First-principles data

According to PET-OMat-S (machine-learned potential), the (101) surface of PrAgSb2 (P4/nmm) (8.0 Å film) has a surface formation energy of 0.72 J/m2. At the r2SCAN+rVV10 level, BaLaS2 (P63/mmc) shows a distance between the nearest lanthanum and sulfur atoms of 2.95 Å and a distance between the nearest barium and sulfur atoms of 3.16 Å. According to optB88-vdW, YbAgRuSi2 (F222) (remark: 4f levels left out) has a calculated bandgap of 0.00 eV. According to DFT (LDA), yttrium on the titanium site in Cu3Au-type TiIr3 (sublattice concentration 1/8) (remark: doubtful: it includes the strain energy of another functional's geometry) has a substitution energy E_sub of 1.42 eV.